Ga4PAs2Sb (P-4m2); DFT-PBEsol; wavenumber of the lowest-lying optical phonon at the Brillouin zone centre (negative if imaginary) 53.74 cm^-1; linear CTE α$_{avg}$ (300 K) 6.010 ppm/°C; mode-averaged Grüneisen parameter at T = 300 K 0.740; C$_{p}$(300 K) 185.68 J/(mol K); entropy at 298.15 K 263.28 J/(mol K)
Mg$_{2}$Ge$_{2}$AsP$_{3}$ (C2, #5); DFT-r2SCAN; linear CTE α$_{avg}$ (300 K) 4.293 ppm/°C; mode-averaged Grüneisen parameter at T = 300 K 0.548; C$_{p}$(300 K) 176.32 J/(mol K); entropy at 298.15 K 214.56 J/(mol K)
YAgPd6O8 (Pm-3); DFT-r2SCAN; E$_{hull}$ 18 meV per atom; cohesion energy 4.46 eV/atom; density of states at the Fermi level 0.16 per eV per atom; bare Sommerfeld coefficient 5.9 mJ/(mol K²); volumetric mass density 8.30 g/cc
ZnCo$_{4}$ (I4/m, #87), (100) face, 8.3 Å thin film; PBEsol+DMFT; electronic specific heat coefficient 97.85 mJ/(mol K²)
ZrTe (P$\bar{6}$m2, #187); DFT-r2SCAN; C$_{V}$,m at 50 K 14.6 J/(mol K); C$_{V}$,m at 100 K 33.8 J/(mol K); C$_{V}$,m at 200 K 44.8 J/(mol K); C$_{V}$,m at 298 K 47.6 J/(mol K); C$_{V}$,m at 600 K 49.2 J/(mol K); C$_{V}$,m at 1000 K 49.6 J/(mol K)
GaFe$_{2}$B$_{2}$ (Cmmm, #65); PBEsol+DMFT; electronic specific heat coefficient 28.670 mJ/(mol K²)
Zn$_{5}$Ru$_{5}$Y$_{2}$ (Pmmm, #47); DFT-r2SCAN; E$_{hull}$ 73 meV per atom; cohesion energy 4.12 eV/atom; density of states at the Fermi level 0.64 per eV per atom; bare Sommerfeld coefficient 18.1 mJ/(mol K²); volumetric mass density 8.48 g/cc
AuAgMg$_{4}$La$_{2}$ (Amm2, #38); DFT-r2SCAN; E$_{hull}$ 1 meV per atom; cohesion energy 3.02 eV/atom; density of states at the Fermi level 0.59 per eV per atom; bare Sommerfeld coefficient 11.20 mJ/(mol K²); volumetric mass density 5.65 g/cc; ΔE$_{f}$ with SOC -0.403 eV/atom
Zn$_{3}$AuTi$_{4}$ (Pmma, #51); DFT-r2SCAN; E$_{hull}$ 36 meV per atom; cohesion energy 3.62 eV/atom; density of states at the Fermi level 0.49 per eV per atom; bare Sommerfeld coefficient 9.36 mJ/(mol K²); volumetric mass density 7.68 g/cc; ΔE$_{f}$ with SOC -0.316 eV/atom
Bi$_{2}$PtPd$_{3}$ (Immm, #71); DFT-r2SCAN; E$_{hull}$ 62 meV per atom; cohesion energy 3.95 eV/atom; density of states at the Fermi level 0.59 per eV per atom; bare Sommerfeld coefficient 8.28 mJ/(mol K²); volumetric mass density 13.42 g/cc; ΔE$_{f}$ with SOC -0.126 eV/atom
Pt$_{5}$Cr (Cmmm, #65); DFT-r2SCAN; E$_{hull}$ 0.0 meV per atom; cohesion energy 5.55 eV/atom; density of states at the Fermi level 1.22 per eV per atom; bare Sommerfeld coefficient 17.22 mJ/(mol K²); volumetric mass density 18.98 g/cc; ΔE$_{f}$ with SOC -0.226 eV/atom
Pt$_{6}$BBi$_{2}$ (C2/m, #12); DFT-r2SCAN; E$_{hull}$ 130 meV per atom; cohesion energy 5.08 eV/atom; density of states at the Fermi level 0.42 per eV per atom; bare Sommerfeld coefficient 8.82 mJ/(mol K²); volumetric mass density 17.31 g/cc; ΔE$_{f}$ with SOC 0.004 eV/atom
Y3Cu3Si (C2/m); DFT-r2SCAN; E$_{hull}$ 43 meV per atom; cohesion energy 4.51 eV/atom; density of states at the Fermi level 0.65 per eV per atom; bare Sommerfeld coefficient 10.78 mJ/(mol K²); volumetric mass density 5.70 g/cc
Ru$_{2}$ZrGe (P4/mmm, #123); DFT-PBEsol (remark: doubtful: the result may have an error that comes from the set-up or the analysis); C$_{p}$(300 K) 94.92 J/(mol K); entropy at 298.15 K 123.64 J/(mol K)
Ta$_{3}$BN$_{2}$ (Immm, #71), temperature: 300; PET-MAD, anharmonic (SCPH), at 300 K, on a structure that the potential relaxed and DFT didn't; volume at 300 K from SCPH with a machine-learned potential 11.26 Å3/atom; vibrational entropy at 300 K from SCPH with a machine-learning potential 142.8 J/(mol K)
Ag$_{3}$NiLa$_{2}$ (Pmm2, #25); DFT-r2SCAN; E$_{hull}$ 58 meV per atom; cohesion energy 3.76 eV/atom; density of states at the Fermi level 0.75 per eV per atom; bare Sommerfeld coefficient 10.68 mJ/(mol K²); volumetric mass density 7.74 g/cc